Computed values

Compound & Space group & experiment & Method & Result \\
\hline
Nb2Ni2RuSi4 & Cmce & - & PBE & theoretical density 7.07 g/cm³; energy relative to competing phases 86 meV/atom; cohesion energy 5.98 eV/atom; electronic density of states at the Fermi level N(E$_F$) 0.44 per eV per atom \\
CeBiNSe$_2$ & #129 & - & r2SCAN+rVV10 & theoretical density 7.25 g/cm³; energy relative to competing phases 28 meV/atom; cohesion energy 4.58 eV/atom \\
RbNa4SnSb & R3m & - & r2SCAN & theoretical density 3.14 g/cm³; energy relative to competing phases 143 meV/atom; cohesion energy 1.86 eV/atom; electronic density of states at the Fermi level N(E$_F$) 0.35 per eV per atom \\
RbMo3S3 & P63/m & - & PBE & theoretical density 4.75 g/cm³; cohesion energy 4.96 eV/atom \\
Ba$_3$In$_2$P$_4$ & #15 & - & r2SCAN & theoretical density 4.65 g/cm³; energy relative to competing phases -27 meV/atom; cohesion energy 3.74 eV/atom \\
antifluorite potassium selenide & - & density = 2.29 g/cm³ (cubic, 298 K), cohesive energy = 2.7 eV per atom (heats of formation) & r2SCAN+rVV10 & theoretical density 2.35 g/cm³; energy relative to competing phases -174 meV/atom; cohesion energy 2.81 eV/atom \\
FeRe$_2$O$_8$ (iron(II) perrhenate) & #31 & - & r2SCAN+U & theoretical density 4.70 g/cm³; energy relative to competing phases 6 meV/atom \\
FeTeSe & #198 & - & r2SCAN & theoretical density 6.54 g/cm³; energy relative to competing phases 134 meV/atom; cohesion energy 3.29 eV/atom \\